Cr2TaTe6 (space group C2/m, No. 12) | r2SCAN+rVV10 | states at the Fermi level 0.30 per eV per atom
ScNiRu2C (space group P4/mmm, No. 123) | DFT (r2SCAN) | formation energy -0.3 eV per atom
Mg2CdZn2Se5 (space group I-4m2, No. 119), [100] axis strained uniaxially by +2.4% | DFT (PBEsol) | calculated band gap 1.4 eV
Cu2Ga2SeS3 (space group C2, No. 5), H interstitial | hybrid DFT (HSE06) | transition level above valence band (+1/-1) 1.17 eV | transition level below conduction band (+1/-1) 0.76 eV
MnFeTi2O6 (space group P1, No. 1) | r2SCAN+U | bulk over shear modulus 2.60 | longitudinal sound speed 7.63 km/s | transverse sound speed 3.85 km/s | mean sound speed 4.31 km/s | Debye temperature 581 K | minimum lattice thermal conductivity 1.7 W/(m K)
Ge, complex formed by an O interstitial and a F interstitial | hybrid DFT (HSE06) | binding energy (positive if they attract) (F_i(+1) + O_i(0) → F_i–O_i(+1)) 0.56 eV | binding energy (positive if they attract) (F_i(-1) + O_i(0) → F_i–O_i(-1)) 0.43 eV
MgTe0.4375S0.5625/CdSe0.625S0.375 heterostructure grown on MgTe0.4375S0.5625(001) | HSE06 + SOC | electron barrier from the first layer into the second -1.491 eV | hole barrier from the first layer into the second 0.181 eV | calculated first layer's gap 2.898 eV | calculated second layer's gap 1.588 eV
MgGe2O5 (space group P-1, No. 2), N incorporated on the O sublattice, Wyckoff position 2i (0.41, 0.2, 0.0), at the chemical potential limit that most favours the defect | r2SCAN with HSE06 band edges | formation energy with Fermi level at valence band top (charge +1) 0.91 eV | formation energy with Fermi level at valence band top (charge 0) 2.64 eV | formation energy with Fermi level at valence band top (charge -1) 5.19 eV
Cu2HgSnSTe3 (space group Cm, No. 8), at p = 1.5 GPa | DFT (r2SCAN) | lowest optical phonon at the zone centre (negative if imaginary) 34.13 cm⁻¹
RbAc(SO4)2 (space group P-1) | r2SCAN + SOC | valence spin splitting 0.00 meV | valence spin splitting coefficient α 0.00 eV Å | conduction spin splitting 0.00 meV | conduction spin splitting coefficient α 0.00 eV Å
Cs2Se(010) surface (space group Fdd2, No. 43), 14.4-Å-thick slab | HISS | calculated band gap 2.5 eV
YAgSi (space group P63/mmc) | r2SCAN+SOC | density of states within about 0.4 eV of the Fermi level 0.357 states/eV per atom